Calculated properties

compound	space group	method	reflectivity for light of wavelength 450 nm [%]	reflectivity for light of wavelength 550 nm [%]	reflectivity for light of wavelength 633 nm [%]	reflectivity for light of wavelength 650 nm [%]
tetragonal ordered Ga0.8Al0.2	P4/mmm	r2SCAN meta-GGA	76	86	87	87
Mg15In4Sn	P4/mmm	r2SCAN meta-GGA	80	79	80	80
orthorhombic La2IrSi	Amm2	r2SCAN meta-GGA	49	50	49	49
hexagonal SrIr3Ge2	P6/mmm	r2SCAN meta-GGA	48	64	61	62
Ba2CuAu6Ge	R-3m	r2SCAN meta-GGA	50	47	51	53
rhombohedral YMg2Pd4In	R-3m	r2SCAN meta-GGA	42	57	66	67
tetragonal Mg4ZrRh5	P4/mmm	r2SCAN meta-GGA	49	52	54	54
orthorhombic LaCuAu3	Cmcm	r2SCAN meta-GGA	44	54	55	56